DFT results

rhombohedral MgSnF6 [R-3, No. 148] was studied in r2SCAN, where its total spin moment per formula unit equals 0.00 μB.
Within PBEsol, orthorhombic LaFeO3 [Imma, No. 74] (remark: other calculations of this phase find no net moment) is found to have a total magnetic moment per formula unit of 2.97 μB.